[LAK] cubic zinc sulfide: directionally averaged hole effective mass (harmonic mean) = 0.441 m_e; vs measured: hole mass 0.59 m_e (zincblende, 300 K)
[PET-OMAD-S (machine-learned potential)] beta-tin nitride in P6_3/m (remark: without LO-TO splitting): highest phonon wavenumber at q = 0 (without LO–TO splitting) = 755 1/cm